Simulation summary

formula & symmetry & method & result \\
\hline
Y$_4$Bi$_3$Se & Cmmm, no. 65 & r2SCAN+rVV10 & shortest Y–Se bond length 3.03 angstrom; shortest Y–Bi bond length 3.08 angstrom \\
RhCu$_2$Zn$_6$ & C2/m, no. 12 & DFT (r2SCAN) & nearest-neighbour spacing d(Zn–Zn) 2.58 angstrom; shortest Cu–Zn bond length 2.59 angstrom; shortest Rh–Zn bond length 2.59 angstrom \\